DFT results

Task: estimate the r2SCAN meta-GGA result for MgZrN2 (P4/mmm).
Answer: unit cell volume (Z = 1) 45.20 Å³ and volume per atom 11.30 Å³

Task: estimate the DFT (PBE) result for hcp Al (P63/mmc).
Answer: unit cell volume 33.27 Å³, number of atoms in the cell 2 and volume per atom 16.63 Å³

Task: estimate the rev-vdW-DF2 result for WMoS3Te (#6).
Answer: unit cell volume 239.8 Å³, number of formula units Z 2 and volume per atom 19.98 Å³

Q: What does DFT (PBEsol) give for PtRh2Ni3Al6 (Pmm2)?
A: The unit cell volume is 152.5 Å³, the number of formula units Z is 1 and the volume per atom is 12.71 Å³.

Task: estimate the rev-vdW-DF2 result for AgNO2 (Imm2).
Answer: unit cell volume (Z = 2) 107.4 Å³

Q: What does DFT (PBEsol) give for SrAu2Zn2 (#139)?
A: The unit cell volume is 207.4 Å³ and the number of atoms in the cell is 10.

Task: estimate the DFT (PBE) result for BaTaO3 (Pm-3m).
Answer: unit cell volume 70.28 Å³, number of formula units Z 1 and volume per atom 14.06 Å³

Q: What does r2SCAN meta-GGA give for MgZn4Se3Te2 (#8)?
A: The unit cell volume is 515.1 Å³ and the number of formula units Z is 2.

Q: What does r2SCAN meta-GGA give for TaGaSeCl4 (#5)?
A: The unit cell volume is 396.8 Å³ and the number of formula units Z is 2.

Q: What does SevenNet-0+D3(BJ) (machine-learned potential) give for Sb4Se3Te3 (#8)?
A: The unit cell volume is 575.3 Å³ and the number of formula units Z is 2.

Q: What does revPBE give for ZrSi (Pm-3m)?
A: The unit cell volume is 37.30 Å³ and the number of atoms in the cell is 2.

Task: estimate the r2SCAN meta-GGA result for Ag7BiO8 (Fm-3m).
Answer: unit cell volume (64 atoms) 836.5 Å³ and volume per atom 13.07 Å³

Task: estimate the PET-MAD-S 1.6+D3(BJ) (machine-learned potential) result for MgMoN2 (P63/mmc).
Answer: unit cell volume (Z = 2) 75.94 Å³ and volume per atom 9.493 Å³

Q: What does r2SCAN meta-GGA give for Sc3Si2N3O4 (#119)?
A: The unit cell volume is 227.3 Å³, the number of formula units Z is 2 and the volume per atom is 9.470 Å³.

Task: estimate the r2SCAN meta-GGA result for Cu3Au-type PaIr3.
Answer: unit cell volume 67.08 Å³, number of formula units Z 1 and volume per atom 16.77 Å³

Q: What does r2SCAN meta-GGA give for Cu2In2SeSTe2 (C2)?
A: The unit cell volume is 423.1 Å³, the number of atoms in the cell is 16 and the volume per atom is 26.44 Å³.